Crystal  Symmetry  System  Method  Remark  net spin moment [Bohr magnetons per atom]  measured
triclinic Sr5Pu5O18  No. 2  -  r2SCAN+U  -  0.00  -
tetragonal PuCuPF  No. 129  -  DFT-r2SCAN  -  1.25  -
cubic PbZrO3  -  -  DFT-HSE06  -  0.00  -
tetragonal MnAu4  No. 87  keeping the TiAu4 lattice  DFT-r2SCAN  -  0.87  unstrained MnAu4 (Ni4Mo type, I4/m): saturation moment per atom 0.83 μB (extrapolated to 0 K)
rhombohedral CaBiIn2O6  No. 146  -  DFT-r2SCAN  -  0.00  -
TiNb3Se2  C2/m  -  DFT-r2SCAN  -  0.00  -
Cs2WI2Cl4  I4/mmm  -  r2SCAN+U+rVV10  -  0.00  -
ZnPt3O4  Cmmm  -  DFT-r2SCAN  -  0.00  -
cubic Bi2Ru2O7  No. 227  -  DFT-r2SCAN  -  0.00  -
PtAlO4  I41md  -  DFT-r2SCAN  -  0.17  -
rhombohedral La2Sc3  No. 166  -  DFT-r2SCAN  -  0.00  -
FrOsF6  R-3  -  SCAN+rVV10  -  0.38  -
triclinic TlReCl4  No. 2  -  r2SCAN+rVV10  -  0.00  -
orthorhombic CaV3O7  No. 62  -  r2SCAN+U  the magnetic order is undecided  0.00  -
trigonal Ti3ReSe8  No. 164  -  DFT (LDA)  -  0.05  -
Li2CoO2  P-3m1  -  r2SCAN+U  -  0.00  -